Calculated properties

AlCrHfRu (F-43m, #216) was studied in r²SCAN-L, where its volume of the unit cell equals 247.9 Å³, its number of formula units Z equals 4 and its volume per atom equals 15.49 Å³.